{"compound": "tetragonal VRh5Zn2", "space_group": "I4/mmm, no. 139", "method": "DFT-r2SCAN", "remark": "metallic, and in good metals electrons carry most of the heat", "bulk over shear modulus": 2.04, "longitudinal sound speed [km/s]": 5.92, "transverse sound speed [km/s]": 3.23, "mean sound speed [km/s]": 3.60, "Debye temperature [K]": 451, "minimum lattice thermal conductivity [W/(m K)]": 1.2}
{"compound": "Rb2SrTa2O7", "space_group": "I4/mmm", "method": "DFT-r2SCAN", "energy above hull [meV/atom]": 0.0, "cohesive energy [eV/atom]": 6.24, "density [g/cm³]": 6.74, "formation energy with spin-orbit coupling [eV/atom]": -2.980}
{"compound": "TaNbPt10", "space_group": "C2/m", "method": "DFT (LDA)", "calculated band gap [eV]": 0.00}
{"compound": "LiNbO3-type PbZnO3", "system": "600 K", "method": "DFT-r2SCAN", "frequency below which heat is carried in 100 nm grains (50%) [cm-1]": 60, "frequency below which heat is carried in 100 nm grains (90%) [cm-1]": 273}